DFT results

HZO (Pc), Zr-site Al (Al_Zr), an ordered alloy / PBE0 / acceptor ionization energy (0/-1): 1.40 eV
Sb8Se3S9 (P-1), Se-site N (N_Se), site 2i at 0.27 0.3 0.29 / r2SCAN+rVV10 with HSE06 band edges (remark: further charges may be stable) / transition level ε(+1/-1) measured from the VBM: 0.15 eV / transition level ε(+1/-1) measured down from the CBM: 1.53 eV
skutterudite Co2Ge3S3 (R-3), F on S's site, site 18f at 0.02 0.84 0.83 / r2SCAN with HSE06 band edges (remark: further charges may be stable) / transition level ε(+1/0) measured from the VBM: 0.90 eV / donor ionization energy (+1/0): 0.29 eV / acceptor ionization energy (0/-1): 1.03 eV / transition level ε(0/-1) measured down from the CBM: 0.16 eV
Cu2CdSnTe3S (Cm), Sn-site Sb (Sb_Sn) / r2SCAN+rVV10 with HSE06 band edges / transition level ε(+1/0) measured from the VBM: 0.39 eV / donor ionization energy (+1/0): 0.34 eV
yttrium thiophosphate (I4_1/acd), S-site Cl (Cl_S), site 32g at 0.09 0.11 0.0 / r2SCAN with HSE06 band edges (remark: further charges may be stable) / transition level ε(+1/-1) measured from the VBM: 1.84 eV / transition level ε(+1/-1) measured down from the CBM: 1.37 eV
La(CN2)Cl (P2_1/m), interstitial H (H_i) / HSE06 / transition level ε(+1/-1) measured from the VBM: 3.07 eV / transition level ε(+1/-1) measured down from the CBM: 1.59 eV
strontium magnesium tungstate (I4/m), O vacancy (V_O), site 8h at 0.22 0.29 0 / HSE06 (remark: further charges may be stable) / transition level ε(+2/+1) measured from the VBM: 3.53 eV / transition level ε(+2/+1) measured down from the CBM: 0.93 eV / transition level ε(+1/0) measured from the VBM: 3.88 eV / donor ionization energy (+1/0): 0.58 eV
InGeS3 (P-31m), interstitial H (H_i) / HSE06 / transition level ε(+1/-1) measured from the VBM: 1.54 eV / transition level ε(+1/-1) measured down from the CBM: 0.37 eV
Mg2Te2O7 (Cm), interstitial H / HSE06 / transition level ε(+1/-1) measured from the VBM: 3.06 eV / transition level ε(+1/-1) measured down from the CBM: 1.43 eV
ZnInAlO4 (Cmcm), Zn vacancy (V_Zn) / DD-RSH-CAM (remark: further charges may be stable) / transition level ε(+2/0) measured from the VBM: 0.93 eV / transition level ε(+2/0) measured down from the CBM: 3.95 eV / acceptor ionization energy (0/-1): 2.58 eV / transition level ε(0/-1) measured down from the CBM: 2.31 eV / transition level ε(-1/-2) measured from the VBM: 2.92 eV / transition level ε(-1/-2) measured down from the CBM: 1.97 eV
Pt2SnS6 (C2/m), Sn-site Sb (Sb_Sn) / r2SCAN+rVV10 with HSE06 band edges / transition level ε(+1/0) measured from the VBM: 1.38 eV / donor ionization energy (+1/0): 0.55 eV / acceptor ionization energy (0/-1): 1.79 eV / transition level ε(0/-1) measured down from the CBM: 0.14 eV
Bi4V2O11 (P-1), native Bi interstitial (Bi_i) / HSE06 (remark: further charges may be stable) / transition level ε(+3/+2) measured from the VBM: 2.13 eV / transition level ε(+3/+2) measured down from the CBM: 1.17 eV / transition level ε(+2/+1) measured from the VBM: 3.12 eV / transition level ε(+2/+1) measured down from the CBM: 0.18 eV
HfO2 (Pca21), interstitial Si / HSE06 / transition level ε(+4/+2) measured from the VBM: 4.04 eV / transition level ε(+4/+2) measured down from the CBM: 2.04 eV / transition level ε(+2/0) measured from the VBM: 4.40 eV / transition level ε(+2/0) measured down from the CBM: 1.68 eV / transition level ε(0/-2) measured from the VBM: 4.89 eV / transition level ε(0/-2) measured down from the CBM: 1.19 eV
trigonal Te (P3121), O on Te's site / r2SCAN+rVV10 with HSE06 band edges / transition level ε(0/-2) measured from the VBM: 0.41 eV / transition level ε(0/-2) measured down from the CBM: 0.20 eV
vanadium pentoxide (Cmcm), O-site F (F_O), site 8f at 0 0.04 0.12 / HSE06 / transition level ε(+1/0) measured from the VBM: 2.48 eV / donor ionization energy (+1/0): 1.22 eV
amorphous Si4O5N2, F on N's site, mean over sites / HSE06 (remark: this method failed its lab check in oxides; a learned potential made the glass; HSE06 spreads holes too much in silica; the carrier often lies away from the defect) / transition level ε(+2/+1) measured from the VBM: 2.09 eV / transition level ε(+2/+1) measured down from the CBM: 3.36 eV / transition level ε(+1/0) measured from the VBM: 0.96 eV / donor ionization energy (+1/0): 4.50 eV / acceptor ionization energy (0/-1): 4.57 eV / transition level ε(0/-1) measured down from the CBM: 0.88 eV
α-quartz silica, Mg–Mg defect pair (Mg_Si–Mg_Si) / PBE0 (remark: Mg_Si–Mg_Si(-3) may not be converged; Mg_Si–Mg_Si can rearrange into a lower defect) / transition level ε(-2/-3) measured from the VBM: 5.18 eV
Au3NbTe4 (P-43m), native Te interstitial (Te_i) / r2SCAN+rVV10 with HSE06 band edges / transition level ε(+2/0) measured from the VBM: 0.18 eV / transition level ε(+2/0) measured down from the CBM: 1.40 eV / acceptor ionization energy (0/-1): 0.89 eV / transition level ε(0/-1) measured down from the CBM: 0.69 eV
BaP4Te2 (Pnma), P-site Ge (Ge_P), site 4c at 0.38 0.25 0.12 / HSE06 / transition level ε(+1/0) measured from the VBM: 0.27 eV / donor ionization energy (+1/0): 1.43 eV / acceptor ionization energy (0/-1): 0.27 eV / transition level ε(0/-1) measured down from the CBM: 1.43 eV
SnGeS3 (P2_1/c), Ge antisite on the Sn site (Ge_Sn) / r2SCAN+rVV10 with HSE06 band edges / transition level ε(0/-2) measured from the VBM: 1.41 eV / transition level ε(0/-2) measured down from the CBM: 0.75 eV
Ba3InSe4Br (I4/mcm), Se vacancy (V_Se) / r2SCAN+rVV10 with HSE06 band edges / transition level ε(+2/0) measured from the VBM: 1.22 eV / transition level ε(+2/0) measured down from the CBM: 1.93 eV
Cu3PSe3S (Cm), native Cu interstitial (Cu_i) / HSE06 / transition level ε(+1/0) measured from the VBM: 1.09 eV / donor ionization energy (+1/0): 0.03 eV
Pb2B2O5 (P1), O vacancy (V_O), site 1a at 0.9 0.43 0.41 / HSE06 (remark: further charges may be stable) / transition level ε(+2/0) measured from the VBM: 2.45 eV / transition level ε(+2/0) measured down from the CBM: 1.31 eV / transition level ε(0/-2) measured from the VBM: 3.35 eV / transition level ε(0/-2) measured down from the CBM: 0.41 eV
Y2MoO3(SeO3)3 (P-1), Mo-site vanadium / HSE06 / acceptor ionization energy (0/-1): 1.02 eV / transition level ε(0/-1) measured down from the CBM: 3.16 eV